Task: estimate the PET-OMat-S (machine-learned potential) result for Rh3Pt7 in P3m1.
Answer: cell volume 152.6 Å³ and number of atoms in the cell 10

Task: estimate the DFT (PBEsol) result for β-Y2NCl3.
Answer: cell volume V (24 atoms) 533.2 Å³

Q: What does DFT (PBEsol) give for Co8MoNb2Ta in P3m1?
A: The unit cell volume (12 atoms) is 144.9 Å³ and the volume per atom is 12.08 Å³.

Q: What does r2SCAN meta-GGA give for IrSr3O5 in Pcca?
A: The cell volume V (72 atoms) is 1063 Å³.

Q: What does DFT (PBEsol) give for Cd3SnSe4 in P2/c?
A: The unit cell volume is 372.3 Å³ and the number of atoms in the cell is 16.

Task: estimate the rSCAN result for Ti2CuAs3 in P-4m2.
Answer: unit-cell volume 96.21 Å³ and number of atoms in the cell 6

Q: What does EAM (force field) give for Ag2Ti in P6/mmm?
A: The conventional cell volume (Z = 1) is 53.31 Å³.

Task: estimate the r²SCAN+rVV10 result for Zr2HS3Cl3 in P1.
Answer: conventional cell volume (9 atoms) 214.8 Å³ and volume per atom 23.87 Å³

Q: What does DFT (PBEsol) give for ZrNb2C3 in Immm?
A: The volume of the unit cell is 138.2 Å³ and the number of formula units Z is 2.

Task: estimate the AM05 result for VH4O2Cl2 in C2/m (remark: not the ground state).
Answer: unit cell volume (Z = 2) 227.4 Å³

Task: estimate the DFT-LDA result for W2MgCaO8 in I-4.
Answer: conventional cell volume (Z = 2) 270.9 Å³ and volume per atom 11.29 Å³

Task: estimate the DFT (PBEsol) result for Al5Cu4Au in Cm.
Answer: unit cell volume 287.0 Å³ and number of formula units Z 2

Q: What does r2SCAN meta-GGA give for Al3AgNiCo in P4mm?
A: The cell volume is 78.64 Å³, the number of formula units Z is 1 and the volume per atom is 13.11 Å³.

Q: What does PET-OMat-S (machine-learned potential) give for SnAgCu2 in P-6m2?
A: The cell volume V (4 atoms) is 73.14 Å³ and the volume per atom is 18.28 Å³.

Q: What does MACE-MPA-0 (machine-learned potential) give for AlFe2Si in P4/mmm?
A: The unit cell volume (4 atoms) is 43.41 Å³.

Task: estimate the r²SCAN+rVV10 result for MnBrF in Pmmn.
Answer: unit cell volume (Z = 2) 122.8 Å³